First-principles data

tetragonal Sr2SnHfO6 in P4/mmm, No. 123
functional: SevenNet-0 (machine-learned potential)
unit-cell volume (10 atoms): 140.5 Å³

ScZr2Ni in Cmcm
functional: DFT-r2SCAN
unit-cell volume (16 atoms): 318.2 Å³

orthorhombic CuGaPCl in I212121, No. 24
functional: PET-OMAD-S+D3(BJ) (machine-learned potential)
unit cell volume (16 atoms): 310.6 Å³

orthorhombic WMoRuPt in Pmmm, No. 47
functional: DFT-PBEsol
cell volume V (4 atoms): 58.62 Å³

monoclinic Bi3S4Cl in C2/m, No. 12
functional: DFT-r2SCAN
conventional cell volume (32 atoms): 977.3 Å³

monoclinic Hf3TiV6Mo4 in Cm, No. 8
functional: DFT-PBEsol
cell volume: 430.8 Å³
number of formula units Z: 2
volume per atom: 15.38 Å³

monoclinic Sr6AsP3 in Cm, No. 8
functional: DFT-PBEsol
unit cell volume: 599.6 Å³
number of formula units Z: 2

tetragonal Zn3Se2Te in I-4m2, No. 119
functional: Stillinger-Weber (force field)
unit cell volume: 296.7 Å³
number of atoms in the cell: 12